Compound  Symmetry  Method  Remark  Result
AcFePtO6  P312  r2SCAN+U shifted to the HSE06 gap  -  theoretical onset above band gap 0.02 eV; onset of direct absorption at 10 per μm 1.88 eV; direct absorption at 589 nm 32 per μm; efficiency of an ideal solar cell 0.5 μm thick by direct absorption 28.4 %
monoclinic HoP5 (holmium pentaphosphide)  P21/m  r2SCAN shifted to the HSE06 gap  4f levels left out  theoretical onset above band gap 0.69 eV; onset of direct absorption at 10 per μm 2.31 eV; direct absorption at 589 nm 7.7 per μm; efficiency of an ideal solar cell 0.5 μm thick by direct absorption 11.3 %
CsPbBr3  P4/mbm  r2SCAN+rVV10 shifted to the HSE06 gap  -  theoretical onset above band gap 0.13 eV; onset of direct absorption at 10 per μm 3.32 eV; direct absorption at 589 nm 0.00 per μm; efficiency of an ideal solar cell 0.5 μm thick by direct absorption 12.0 %
trigonal Cs2SnAs2S6  P-3m1  r2SCAN+rVV10 shifted to the HSE06 gap  -  theoretical onset above band gap 0.89 eV; onset of direct absorption at 10 per μm 3.17 eV; direct absorption at 589 nm 1.2 per μm; efficiency of an ideal solar cell 0.5 μm thick by direct absorption 11.2 %
Ba2Ag2S3  C2/m  r2SCAN+rVV10 shifted to the HSE06 gap  -  theoretical onset above band gap 0.18 eV; onset of direct absorption at 10 per μm 3.08 eV; direct absorption at 589 nm 0.00 per μm; efficiency of an ideal solar cell 0.5 μm thick by direct absorption 14.5 %
orthorhombic BiGa2SbO8  Cmmm  r2SCAN shifted to the HSE06 gap  -  theoretical onset above band gap 0.67 eV; onset of direct absorption at 10 per μm 3.52 eV; direct absorption at 589 nm 0.073 per μm; efficiency of an ideal solar cell 0.5 μm thick by direct absorption 11.0 %
monoclinic Li2BiSbTe4  P2/m  r2SCAN shifted to the HSE06 gap+SOC  -  theoretical onset above band gap 0.10 eV; onset of direct absorption at 10 per μm 1.31 eV; direct absorption at 589 nm 41 per μm; efficiency of an ideal solar cell 0.5 μm thick by direct absorption 20.1 %
tetragonal AgAlO2 (silver aluminium oxide)  I-42d  r2SCAN shifted to the HSE06 gap  -  theoretical onset above band gap 0.45 eV; onset of direct absorption at 10 per μm 5.26 eV; direct absorption at 589 nm 0.00 per μm; efficiency of an ideal solar cell 0.5 μm thick by direct absorption 6.4 %
GdNpPO  Pmc21  r2SCAN shifted to the HSE06 gap  -  theoretical onset above band gap 0.13 eV; onset of direct absorption at 10 per μm 0.90 eV; direct absorption at 589 nm 37 per μm; efficiency of an ideal solar cell 0.5 μm thick by direct absorption 10.5 %
K3Ho2ScTe6  C2/m  r2SCAN+rVV10 shifted to the HSE06 gap  4f levels left out  theoretical onset above band gap 0.83 eV; onset of direct absorption at 10 per μm 2.77 eV; direct absorption at 589 nm 0.00 per μm; efficiency of an ideal solar cell 0.5 μm thick by direct absorption 6.7 %
monoclinic K3Np2TiS6  C2/m  r2SCAN shifted to the HSE06 gap  -  theoretical onset above band gap 0.26 eV; onset of direct absorption at 10 per μm 1.45 eV; efficiency of an ideal solar cell 0.5 μm thick by direct absorption 25.5 %
rhombohedral MgCr3(SO4)6  R3  r2SCAN+U shifted to the HSE06 gap  -  theoretical onset above band gap 0.05 eV; onset of direct absorption at 10 per μm 1.53 eV; direct absorption at 589 nm 5.5 per μm; efficiency of an ideal solar cell 0.5 μm thick by direct absorption 30.3 %
monoclinic In5GaS6  P21/m  r2SCAN shifted to the HSE06 gap  -  theoretical onset above band gap 0.11 eV; onset of direct absorption at 10 per μm 2.89 eV; direct absorption at 589 nm 2.6 per μm; efficiency of an ideal solar cell 0.5 μm thick by direct absorption 25.6 %
monoclinic Pb3SI3Br  P21/m  r2SCAN shifted to the HSE06 gap+SOC  -  theoretical onset above band gap 0.21 eV; onset of direct absorption at 10 per μm 2.82 eV; direct absorption at 589 nm 0.00 per μm; efficiency of an ideal solar cell 0.5 μm thick by direct absorption 14.3 %
triclinic ordered Sr2FeW0.5Mo0.5O6  P-1  r2SCAN+U shifted to the HSE06 gap  -  theoretical onset above band gap 0.56 eV; onset of direct absorption at 10 per μm 1.38 eV; efficiency of an ideal solar cell 0.5 μm thick by direct absorption 3.3 %
monoclinic RuSe2 (ruthenium diselenide)  P21/m  r2SCAN+rVV10 shifted to the HSE06 gap  -  theoretical onset above band gap 0.27 eV; onset of direct absorption at 10 per μm 1.33 eV; direct absorption at 589 nm 45 per μm; efficiency of an ideal solar cell 0.5 μm thick by direct absorption 9.8 %
monoclinic Co3O2F4  P21  r2SCAN+U shifted to the HSE06 gap  -  theoretical onset above band gap 0.01 eV
rhombohedral TlInAt2  R-3m  r2SCAN shifted to the HSE06 gap+SOC  -  theoretical onset above band gap 0.04 eV; onset of direct absorption at 10 per μm 1.87 eV; direct absorption at 589 nm 23 per μm; efficiency of an ideal solar cell 0.5 μm thick by direct absorption 30.6 %
monoclinic K3LaNd2Te6  C2/m  r2SCAN+rVV10 shifted to the HSE06 gap  4f levels left out  theoretical onset above band gap 0.69 eV; onset of direct absorption at 10 per μm 2.81 eV; direct absorption at 589 nm 0.00 per μm; efficiency of an ideal solar cell 0.5 μm thick by direct absorption 6.6 %
tetragonal Ba3ZnON2  P4/mmm  r2SCAN shifted to the HSE06 gap  -  theoretical onset above band gap 0.01 eV; onset of direct absorption at 10 per μm 2.85 eV; direct absorption at 589 nm 5.9 per μm; efficiency of an ideal solar cell 0.5 μm thick by direct absorption 32.4 %
monoclinic KCdVBr6  C2/c  r2SCAN+U+rVV10 shifted to the HSE06 gap  -  theoretical onset above band gap 0.01 eV; onset of direct absorption at 10 per μm 4.66 eV; direct absorption at 589 nm 0.00 per μm; efficiency of an ideal solar cell 0.5 μm thick by direct absorption 6.7 %
tetragonal ordered In0.5Al0.5N  I-42d  r2SCAN shifted to the HSE06 gap  -  theoretical onset above band gap 0.07 eV; onset of direct absorption at 10 per μm 3.48 eV; direct absorption at 589 nm 0.00 per μm; efficiency of an ideal solar cell 0.5 μm thick by direct absorption 10.3 %
rhombohedral RbPt2Te3  R-3m  r2SCAN+rVV10 shifted to the HSE06 gap  -  theoretical onset above band gap 0.03 eV; onset of direct absorption at 10 per μm 1.66 eV; direct absorption at 589 nm 31 per μm; efficiency of an ideal solar cell 0.5 μm thick by direct absorption 29.8 %
monoclinic Ba2Ag2CuZnF14  C2/c  r2SCAN shifted to the HSE06 gap  -  theoretical onset above band gap 0.00 eV; onset of direct absorption at 10 per μm 0.52 eV; direct absorption at 589 nm 3.5 per μm